compound & space group & functional & result \\
\hline
Ce$_2$Ni$_3$Os & R$\bar{3}$m & r2SCAN & imaginary part of the dielectric constant due to interband transitions at 0.5 eV 91; imaginary part of the dielectric constant due to interband transitions at 0.75 eV 70; imaginary part of the dielectric constant due to interband transitions at 1 eV 57; imaginary part of the dielectric constant due to interband transitions at 1.25 eV 46; imaginary part of the dielectric constant due to interband transitions at 1.5 eV 40; imaginary part of the dielectric constant due to interband transitions at 2 eV 35 \\
Ba3Ca2Mg2Au4 & P-3m1 & r2SCAN & imaginary part of the dielectric constant due to interband transitions at 3 eV 1.8; imaginary part of the dielectric constant due to interband transitions at 5 eV 5.7 \\
TaRh2Zn & I4/mmm & r2SCAN & imaginary part of the dielectric constant due to interband transitions at 3 eV 22; imaginary part of the dielectric constant due to interband transitions at 5 eV 13 \\
Zr$_4$AlC$_2$ & Cmcm & r2SCAN & imaginary part of the dielectric constant due to interband transitions at 0.5 eV 35; imaginary part of the dielectric constant due to interband transitions at 0.75 eV 31; imaginary part of the dielectric constant due to interband transitions at 1 eV 21; imaginary part of the dielectric constant due to interband transitions at 1.25 eV 18; imaginary part of the dielectric constant due to interband transitions at 1.5 eV 16; imaginary part of the dielectric constant due to interband transitions at 2 eV 13 \\
LaZnAl & Imma & r2SCAN & imaginary part of the dielectric constant due to interband transitions at 0.5 eV 58; imaginary part of the dielectric constant due to interband transitions at 0.75 eV 50; imaginary part of the dielectric constant due to interband transitions at 1 eV 52; imaginary part of the dielectric constant due to interband transitions at 1.25 eV 46; imaginary part of the dielectric constant due to interband transitions at 1.5 eV 29; imaginary part of the dielectric constant due to interband transitions at 2 eV 27 \\
Pd6BeSb2 & P-62m & r2SCAN & imaginary part of the dielectric constant due to interband transitions at 0.5 eV 78; imaginary part of the dielectric constant due to interband transitions at 0.75 eV 28; imaginary part of the dielectric constant due to interband transitions at 1 eV 39; imaginary part of the dielectric constant due to interband transitions at 1.25 eV 27; imaginary part of the dielectric constant due to interband transitions at 1.5 eV 26; imaginary part of the dielectric constant due to interband transitions at 2 eV 17 \\
MnRuPtZn & F$\bar{4}$3m & r2SCAN & imaginary part of the dielectric constant due to interband transitions at 3 eV 19; imaginary part of the dielectric constant due to interband transitions at 5 eV 7.4 \\
Sc$_3$Ag$_4$Ge$_4$ & Immm & r2SCAN & imaginary part of the dielectric constant due to interband transitions at 0.5 eV 33; imaginary part of the dielectric constant due to interband transitions at 0.75 eV 21; imaginary part of the dielectric constant due to interband transitions at 1 eV 20; imaginary part of the dielectric constant due to interband transitions at 1.25 eV 18; imaginary part of the dielectric constant due to interband transitions at 1.5 eV 20; imaginary part of the dielectric constant due to interband transitions at 2 eV 24 \\
Y$_2$Pd$_4$InSn & P$\bar{3}$m1 & r2SCAN & imaginary part of the dielectric constant due to interband transitions at 3 eV 9.3; imaginary part of the dielectric constant due to interband transitions at 5 eV 8.4 \\
Pd$_2$CuGa & Fm$\bar{3}$m & r2SCAN & imaginary part of the dielectric constant due to interband transitions at 3 eV 7.8; imaginary part of the dielectric constant due to interband transitions at 5 eV 6.8 \\
Ti2NbAs2 & P4/mbm & r2SCAN & imaginary part of the dielectric constant due to interband transitions at 0.5 eV 74; imaginary part of the dielectric constant due to interband transitions at 0.75 eV 52; imaginary part of the dielectric constant due to interband transitions at 1 eV 40; imaginary part of the dielectric constant due to interband transitions at 1.25 eV 28; imaginary part of the dielectric constant due to interband transitions at 1.5 eV 24; imaginary part of the dielectric constant due to interband transitions at 2 eV 19 \\
Sc4RhZnGa2 & R-3m & r2SCAN & imaginary part of the dielectric constant due to interband transitions at 0.5 eV 59; imaginary part of the dielectric constant due to interband transitions at 0.75 eV 34; imaginary part of the dielectric constant due to interband transitions at 1 eV 24; imaginary part of the dielectric constant due to interband transitions at 1.25 eV 20; imaginary part of the dielectric constant due to interband transitions at 1.5 eV 16; imaginary part of the dielectric constant due to interband transitions at 2 eV 15 \\
Nb8Sn2Ge & C2/m & r2SCAN & imaginary part of the dielectric constant due to interband transitions at 3 eV 20; imaginary part of the dielectric constant due to interband transitions at 5 eV 13 \\
RuIr$_3$Ga$_4$ & I4/mmm & r2SCAN & imaginary part of the dielectric constant due to interband transitions at 3 eV 11; imaginary part of the dielectric constant due to interband transitions at 5 eV 7.0 \\
Hf$_4$TaC$_5$ & R$\bar{3}$m & r2SCAN & imaginary part of the dielectric constant due to interband transitions at 0.5 eV 31; imaginary part of the dielectric constant due to interband transitions at 0.75 eV 16; imaginary part of the dielectric constant due to interband transitions at 1 eV 11; imaginary part of the dielectric constant due to interband transitions at 1.25 eV 9.6; imaginary part of the dielectric constant due to interband transitions at 1.5 eV 9.3; imaginary part of the dielectric constant due to interband transitions at 2 eV 14 \\
MgNi$_3$In$_2$ & P6/mmm & r2SCAN & imaginary part of the dielectric constant due to interband transitions at 0.5 eV 65; imaginary part of the dielectric constant due to interband transitions at 0.75 eV 45; imaginary part of the dielectric constant due to interband transitions at 1 eV 39; imaginary part of the dielectric constant due to interband transitions at 1.25 eV 24; imaginary part of the dielectric constant due to interband transitions at 1.5 eV 14; imaginary part of the dielectric constant due to interband transitions at 2 eV 9.6 \\
V$_4$SiC$_2$As & P$\bar{6}$m2 & r2SCAN & imaginary part of the dielectric constant due to interband transitions at 0.5 eV 36; imaginary part of the dielectric constant due to interband transitions at 0.75 eV 32; imaginary part of the dielectric constant due to interband transitions at 1 eV 40; imaginary part of the dielectric constant due to interband transitions at 1.25 eV 40; imaginary part of the dielectric constant due to interband transitions at 1.5 eV 34; imaginary part of the dielectric constant due to interband transitions at 2 eV 20 \\
NiSnGe & Pnma & r2SCAN & imaginary part of the dielectric constant due to interband transitions at 3 eV 13; imaginary part of the dielectric constant due to interband transitions at 5 eV 7.4 \\
PdCu$_3$Al$_2$ & Fddd & r2SCAN & imaginary part of the dielectric constant due to interband transitions at 0.5 eV 78; imaginary part of the dielectric constant due to interband transitions at 0.75 eV 36; imaginary part of the dielectric constant due to interband transitions at 1 eV 36; imaginary part of the dielectric constant due to interband transitions at 1.25 eV 27; imaginary part of the dielectric constant due to interband transitions at 1.5 eV 17; imaginary part of the dielectric constant due to interband transitions at 2 eV 8.5 \\
Ca$_6$Cu$_2$Sn$_7$ & C2/m & r2SCAN & imaginary part of the dielectric constant due to interband transitions at 3 eV 11; imaginary part of the dielectric constant due to interband transitions at 5 eV 6.0 \\
La$_2$TiIr$_3$Si$_4$ & P$\bar{4}$m2 & r2SCAN & imaginary part of the dielectric constant due to interband transitions at 0.5 eV 62; imaginary part of the dielectric constant due to interband transitions at 0.75 eV 39; imaginary part of the dielectric constant due to interband transitions at 1 eV 25; imaginary part of the dielectric constant due to interband transitions at 1.25 eV 20; imaginary part of the dielectric constant due to interband transitions at 1.5 eV 25; imaginary part of the dielectric constant due to interband transitions at 2 eV 15 \\
CaLaAuGe & F-43m & r2SCAN & imaginary part of the dielectric constant due to interband transitions at 0.5 eV 142; imaginary part of the dielectric constant due to interband transitions at 0.75 eV 46; imaginary part of the dielectric constant due to interband transitions at 1 eV 28; imaginary part of the dielectric constant due to interband transitions at 1.25 eV 32; imaginary part of the dielectric constant due to interband transitions at 1.5 eV 23; imaginary part of the dielectric constant due to interband transitions at 2 eV 19 \\
Sr$_2$IrSi & Amm2 & r2SCAN & imaginary part of the dielectric constant due to interband transitions at 0.5 eV 19; imaginary part of the dielectric constant due to interband transitions at 0.75 eV 22; imaginary part of the dielectric constant due to interband transitions at 1 eV 19; imaginary part of the dielectric constant due to interband transitions at 1.25 eV 14; imaginary part of the dielectric constant due to interband transitions at 1.5 eV 16; imaginary part of the dielectric constant due to interband transitions at 2 eV 14 \\
LaRhS & P-6m2 & r2SCAN & imaginary part of the dielectric constant due to interband transitions at 3 eV 12; imaginary part of the dielectric constant due to interband transitions at 5 eV 8.7 \\
RbKZn$_2$BiAs & P3m1 & r2SCAN+rVV10 & imaginary part of the dielectric constant due to interband transitions at 0.5 eV 4.4; imaginary part of the dielectric constant due to interband transitions at 0.75 eV 2.9; imaginary part of the dielectric constant due to interband transitions at 1 eV 3.2; imaginary part of the dielectric constant due to interband transitions at 1.25 eV 4.0; imaginary part of the dielectric constant due to interband transitions at 1.5 eV 3.6; imaginary part of the dielectric constant due to interband transitions at 2 eV 4.1 \\
Zr$_2$CTe & R3m & r2SCAN & imaginary part of the dielectric constant due to interband transitions at 3 eV 12; imaginary part of the dielectric constant due to interband transitions at 5 eV 11 \\
EuIrAl$_4$Si$_2$ & P4/mmm & r2SCAN & imaginary part of the dielectric constant due to interband transitions at 0.5 eV 49; imaginary part of the dielectric constant due to interband transitions at 0.75 eV 30; imaginary part of the dielectric constant due to interband transitions at 1 eV 25; imaginary part of the dielectric constant due to interband transitions at 1.25 eV 23; imaginary part of the dielectric constant due to interband transitions at 1.5 eV 25; imaginary part of the dielectric constant due to interband transitions at 2 eV 18 \\
La$_4$SnTe$_3$ & I4/mmm & r2SCAN+rVV10 & imaginary part of the dielectric constant due to interband transitions at 3 eV 5.6; imaginary part of the dielectric constant due to interband transitions at 5 eV 8.0 \\
La2RhPt4Sn3 & P-4m2 & r2SCAN & imaginary part of the dielectric constant due to interband transitions at 0.5 eV 85; imaginary part of the dielectric constant due to interband transitions at 0.75 eV 49; imaginary part of the dielectric constant due to interband transitions at 1 eV 35; imaginary part of the dielectric constant due to interband transitions at 1.25 eV 26; imaginary part of the dielectric constant due to interband transitions at 1.5 eV 22; imaginary part of the dielectric constant due to interband transitions at 2 eV 15 \\
La$_8$Al & I4/mmm & r2SCAN & imaginary part of the dielectric constant due to interband transitions at 0.5 eV 142; imaginary part of the dielectric constant due to interband transitions at 0.75 eV 76; imaginary part of the dielectric constant due to interband transitions at 1 eV 52; imaginary part of the dielectric constant due to interband transitions at 1.25 eV 43; imaginary part of the dielectric constant due to interband transitions at 1.5 eV 35; imaginary part of the dielectric constant due to interband transitions at 2 eV 24 \\
Ti$_5$AuSb$_3$ & P6$_3$/mcm & r2SCAN & imaginary part of the dielectric constant due to interband transitions at 3 eV 11; imaginary part of the dielectric constant due to interband transitions at 5 eV 11 \\
Ti2Ta3Ge3 & P63/mcm & r2SCAN & imaginary part of the dielectric constant due to interband transitions at 3 eV 14; imaginary part of the dielectric constant due to interband transitions at 5 eV 11 \\